Calculated properties

Calculations on orthorhombic BiTi₈O₇ in Cmmm, orthorhombic with r²SCAN+DMFT at 600 K with no U on the anions yield a weight of the conductivity under 0.5 eV by DMFT, as a share of the bands' of 85 %, a daylight transmittance of a metal's 10 nm film by DMFT of 33 %, a solar absorptance of a flat surface by DMFT of 51.6 %, an absorption coefficient at 5000 nm by DMFT of 23.0 per μm, a reflectance at 5000 nm by DMFT of 78 % and a paramagnet's gap in DMFT's optics of 0.0 eV. With r²SCAN+DMFT at 600 K with no U on the anions, we obtain for Ti3O4 in I4/mmm a weight of the conductivity under 0.5 eV by DMFT, as a share of the bands' of 82 %, a daylight transmittance of a metal's 10 nm film by DMFT of 71 %, a solar absorptance of a flat surface by DMFT of 22.7 %, an absorption coefficient at 5000 nm by DMFT of 52.3 per μm, a reflectance at 5000 nm by DMFT of 89 % and a paramagnet's gap in DMFT's optics of 0.0 eV.